{"compound": "NaAg2PuCl6", "space_group": "R-3", "method": "r²SCAN+U", "principal EFG component V_zz at the Cl site [×10²¹ V/m²]": 4.62, "EFG asymmetry (Cl)": 0.11, "Cl quadrupolar coupling constant C_Q (absolute value) [MHz]": 9.12, "highest Cl NQR frequency [MHz]": 4.57}
{"compound": "monoclinic CaGe2VO7", "space_group": "C2", "method": "r²SCAN+U", "band gap pressure coefficient [meV/GPa]": 1.8, "calculated hydrostatic deformation potential of the gap (dE_g/dlnV) [eV]": -0.24, "calculated hydrostatic deformation potential of the lowest direct gap (dE/d ln V) [eV]": -0.45, "volume scaling exponent of the magnetic moment": 0.38, "bulk modulus B [GPa]": 133}